Simulation summary

gahnite (zinc aluminate) by a calculation of effective masses (r2SCAN on HSE06's structure, without spin-orbit coupling) → hole effective mass in the lightest direction 1.84 m_0, hole effective mass in the heaviest direction 1.84 m_0, energy separation between the highest and second-highest valence bands at the VBM k-point 0.00 eV, minimum energy separation to the next conduction band for states near the CBM 3.28 eV, minimum energy spacing between the highest and second-highest valence bands near the band edge 0.00 eV
SrPb [Cmcm], on the lattice of SrSn by GGA-PBEsol (remark: doubtful) → average Fermi velocity 4.245 10⁵ m/s
sodium yttrium double carbonate [P$\bar{3}$1c, no. 163] by HSE06 → computed lowest direct bandgap 6.34 eV
BiRbSe$_2$ [R$\bar{3}$m, no. 166] by GGA-PBE → net magnetic moment μ 0.00 Bohr magnetons per atom